Computed values

formula	symmetry	theory	remark	result
hexagonal Al5 H1 O8	P6₃mc, no. 186	r2SCAN meta-GGA	-	magnetic moment 0.00 μB/formula unit
orthorhombic Al1 B1 Be1 O4	Cmcm, no. 63	r2SCAN meta-GGA	-	total magnetic moment 0.00 μB per formula unit
hexagonal Be3 Cu1 Li1 Mg1	P6₃mc, no. 186	r2SCAN meta-GGA	-	magnetic moment 0.00 μB/formula unit
tetragonal Al2 Ca2 H2 Yb1	I4/mmm, no. 139	DFT (PBE)	-	magnetic moment 0.00 μB per formula unit
Sr2CoO4	Ama2	r2SCAN+U	-	M_tot per f.u. 0.00 μ_B
tetragonal Co2 Fe3 Mn3 Ni2	P4mm, no. 99	BEEF-vdW	doubtful; another spin order may be lower	magnetic moment per formula unit 11.48 μB
orthorhombic O3 Rb2 Si1	Cmce, no. 64	r2SCAN meta-GGA	-	total spin moment 0.00 μB/formula unit
hexagonal Fe1 Si1	P6/mmm, no. 191	r2SCAN+rVV10	other calculations of this phase find no net moment	total spin moment 1.37 μB/formula unit
Rb2PdH3Br3	P31m	r2SCAN meta-GGA	-	M_tot per f.u. 0.00 μ_B
monoclinic Ba2 O6 Pb1 Ti1	Pm, no. 6	r2SCAN meta-GGA	-	total magnetic moment per formula unit 0.00 μB
monoclinic Cu1 Fe1 N4 Si2	Pc, no. 7	r2SCAN+rVV10	-	magnetic moment 0.00 μB per formula unit
rhombohedral Cs1 F3 Sn1	R3m, no. 160	r2SCAN+rVV10	-	total spin moment 0.00 μB/formula unit
(H3O)CoCl3	R3c	r2SCAN meta-GGA	-	net magnetic moment 0.00 μB per formula unit
cubic P2 Pt6 Sr1	Pa3̄, no. 205	r2SCAN meta-GGA	-	total magnetic moment 0.00 μB/formula unit
orthorhombic Ga1 W3	Pmna, no. 53	r2SCAN meta-GGA	-	total magnetic moment 0.00 μB per formula unit
orthorhombic Cl2 Li1 Rb1	Cmcm, no. 63	r2SCAN meta-GGA	-	total spin moment per formula unit 0.00 μB